Simulation summary

- As1 Sc2 Sn1 (R$\bar{3}$m): DFT (PBEsol) (remark: without LO-TO splitting) highest zone-center phonon frequency 278 cm⁻¹
- CoZn2Ge (P63/mmc): MACE-MPA-0 (machine-learned potential) (remark: without LO-TO splitting) highest zone-center phonon frequency 262 cm⁻¹
- Al3 Ga1 P3 Sb1 (Cm), P = 2 GPa: GFN1-xTB (tight binding) (remark: without LO-TO splitting) highest zone-center phonon frequency 425 cm⁻¹
- vanadium pentafluoride (P4/n), P = 3 GPa: r2SCAN+D3(BJ) (remark: without LO-TO splitting) highest zone-center phonon frequency 785 cm⁻¹
- Ag1 Al5 Cu1 Rh1 (P3m1): MACE-MPA-0 (machine-learned potential) (remark: without LO-TO splitting) highest zone-center phonon frequency 318 cm⁻¹
- Si4 Ti1 Zr3 (Pm): MACE-MPA-0 (machine-learned potential) (remark: without LO-TO splitting) highest zone-center phonon frequency 363 cm⁻¹
- As1 Mn3 (Cmcm): r2SCAN meta-GGA (remark: without LO-TO splitting) highest zone-center phonon frequency 265 cm⁻¹
- Al1 O2 S1 Sb1 (P4mm): DFT (PBEsol) (remark: without LO-TO splitting) highest zone-center phonon frequency 603 cm⁻¹
- Al1 C1 Y2 (R$\bar{3}$m): PET-OMat-S (machine-learned potential) (remark: without LO-TO splitting) highest zone-center phonon frequency 452 cm⁻¹
- Sn4As7N (R3): r2SCAN meta-GGA (remark: without LO-TO splitting) highest zone-center phonon frequency 460 cm⁻¹
- Cu1 In1 Pt2 (Fm$\bar{3}$m): PET-MAD-S 1.6 (machine-learned potential) (remark: without LO-TO splitting) highest zone-center phonon frequency 180 cm⁻¹
- Pt3SSe2Te3 (P3m1), +3% uniaxial strain along [1-100], other dimensions held: rVV10 (remark: without LO-TO splitting) highest zone-center phonon frequency 248 cm⁻¹
- Al1 As1 Ga1 P1 (R3m), -3% strain along the [0001] axis, no transverse cell relaxation: GFN1-xTB (tight binding) (remark: without LO-TO splitting) highest zone-center phonon frequency 417 cm⁻¹
- As1 La1 Mn2 Sb1 (Cmcm): PET-OMat-S (machine-learned potential) (remark: doubtful: it relaxed to a cell whose proportions differ from the given one's by over 8%; without LO-TO splitting) highest zone-center phonon frequency 274 cm⁻¹
- As3 Be1 Cd1 Sb1 Sn2 (Cm), (001)-plane biaxial strain: -2.4%: r2SCAN meta-GGA (remark: without LO-TO splitting) highest zone-center phonon frequency 485 cm⁻¹
- Co1 Pd2 (Immm): r2SCAN meta-GGA (remark: without LO-TO splitting) highest zone-center phonon frequency 219 cm⁻¹